We ran r²SCAN+SOC on the titanium chromium germanide Ti$_{2}$CrGe$_{2}$ (P4/mbm) and found that its spin magnetization μ₀M is 0.17 T.

When XeC$_{2}$O$_{4}$F$_{2}$ (C2/m) is calculated with SCAN+rVV10, the conduction-band effective mass is 2.38 m₀.

We ran r²SCAN+rVV10 on the cesium samarium selenide CsSmSe$_{4}$ (P4/nbm) and found that its volume is 29.9 A^3/atom.

When the lithium zirconium oxide Li$_{8}$ZrO$_{6}$ (R$\bar{3}$) is calculated with r2SCAN, the electron effective mass for density of states calculations is 11 m₀, the N$_{c}$ at 300 K is 8.7e+20 per cm³, the energy separation between the two lowest conduction bands is 0.06 eV, the effective mass of holes is 3.1 m₀, the hole density-of-states effective mass is 4.7 m₀ and the effective density of states in the valence band at 300 K is 2.5e+20 per cm³.